Simulation summary

According to HSE06 hybrid DFT, interstitial Cl at the In₀.₂₅Ga₀.₇₅N/GaN(0001) interface (incorporated dose: 2.85x10^14 at/cm2) has a dopant energy at the interface relative to that in bulk GaN of -1.11 eV, a dopant energy at the interface relative to that in bulk In₀.₂₅Ga₀.₇₅N of -0.28 eV, a partition energy in In₀.₂₅Ga₀.₇₅N relative to GaN of -0.83 eV and a change in the band offsets of In₀.₂₅Ga₀.₇₅N relative to GaN of 1.00 eV.
According to HSE06 hybrid DFT, Al in place of Ge at the interface of GeO2 on Ge(111) (1.79×10¹⁴ per cm²) (remark: a nearly equal site gives another shift; an idealized interface; this method failed its lab check) has an impurity energy at the interface relative to the Ge interior of -2.85 eV.